DFT results

1. tetragonal Cs4TlI4Cl (space group I4, No. 79): r²SCAN unit cell volume (20 atoms) 1071 Å³
2. orthorhombic CuTcO4 (space group Cmcm, No. 63): r2SCAN+rVV10 unit cell volume 302.2 Å³, number of atoms in the cell 24, volume per atom 12.59 Å³
3. tetragonal Ba2Ag3InGa4 (space group P-4m2, No. 115): r²SCAN volume of the conventional unit cell (Z = 1) 239.7 Å³
4. orthorhombic tungsten tetrachloride (space group Cmmm, No. 65): r²SCAN volume of the conventional unit cell (Z = 2) 254.9 Å³
5. hexagonal NiCu (space group P-6m2, No. 187): r²SCAN conventional cell volume 21.80 Å³, number of formula units Z 1
6. Ge2SbGaSe5 (space group P3m1): rev-vdW-DF2 unit cell volume 211.9 Å³, number of atoms in the cell 9
7. orthorhombic CoGaAl2 (space group Cmcm, No. 63): r²SCAN unit cell volume (16 atoms) 221.6 Å³
8. C14 Laves phase BaMg2: PBE+D3(BJ) (remark: doubtful: the cell isn't fully relaxed) unit cell volume (12 atoms) 392.1 Å³, volume per atom 32.68 Å³